Computed values

Calculations on inverse spinel zinc orthostannate (P4122) with r²SCAN yield a first-neighbor distance r(Zn–O) of 1.97 Å and a first-neighbor distance r(Sn–O) of 2.03 Å. Calculations on Bi2AgF11 (Ibam) with r²SCAN yield a first-neighbor distance r(Bi–F) of 2.02 Å and a first-neighbor distance r(Ag–F) of 2.31 Å.